DFT results

Task: estimate the DFT-r2SCAN result for LaNb7O19 in P321.
Answer: electrons per atom (filled shells, La 5d) 1.0, band centre from the valence band top (filled shells, La 5d) -3.08 eV, electrons per atom (filled shells, La 4f) 0.2, band centre from the valence band top (filled shells, La 4f) -2.01 eV, electrons per atom (filled shells, Nb 4d) 2.4 and band centre from the valence band top (filled shells, Nb 4d) -3.93 eV

Q: What does DFT-r2SCAN give for Zn2SnSiAs4 in I-4?
A: The electrons per atom (filled shells, Zn 3d) is 10, the band centre from the valence band top (filled shells, Zn 3d) is -6.94 eV, the electrons per atom (filled shells, Sn 5s) is 1.3, the band centre from the valence band top (filled shells, Sn 5s) is -8.03 eV, the electrons per atom (filled shells, Sn 5p) is 2.2 and the electrons per atom (filled shells, Si 3p) is 2.4.